Calculated properties

1. SiS (space group Cmc21, no. 36): r2SCAN+D4 unit cell volume 178.3 Å³, number of atoms in the cell 8
2. Rb2MgCrF6 (space group Cmc21, no. 36): r2SCAN+U unit-cell volume (40 atoms) 568.8 Å³, volume per atom 14.22 Å³
3. SrTe3 (space group P-421m, no. 113): r2SCAN+rVV10 volume of the unit cell (8 atoms) 262.0 Å³, volume per atom 32.75 Å³
4. ordered Si0.5Sn0.125Ge0.375 (space group P21/m, no. 11): PET-MAD-S 1.6 (machine-learned potential) cell volume V 365.1 Å³, number of atoms in the cell 16, volume per atom 22.82 Å³
5. GeSc3SbSe7 (space group P3m1): rVV10 volume of the unit cell 304.8 Å³, number of formula units Z 1, volume per atom 25.40 Å³
6. Mg2SiO4 (space group I-42d, no. 122): PBEsol unit cell volume (28 atoms) 307.5 Å³
7. Ba6SrCa5 (space group C2/m, no. 12): r2SCAN unit-cell volume 1334 Å³, number of atoms in the cell 24
8. Ti2CN (space group R-3m, no. 166): r2SCAN conventional cell volume (hexagonal axes, 12 atoms) 117.5 Å³
9. Ti3NbC2N2 (space group R-3m, no. 166): PET-MAD-S 1.6 (machine-learned potential) volume of the conventional unit cell (hexagonal axes, Z = 3) 244.2 Å³
10. TiVO4 (space group Cmmm, no. 65): PBEsol unit cell volume (Z = 2) 120.5 Å³
11. AgAuBr4 (space group C2/m, no. 12): PET-MAD-S 1.6+D3(BJ) (machine-learned potential) volume of the unit cell (12 atoms) 361.6 Å³
12. Ca3YTi4O12 (space group Pm, no. 6): r2SCAN unit cell volume (20 atoms) 224.2 Å³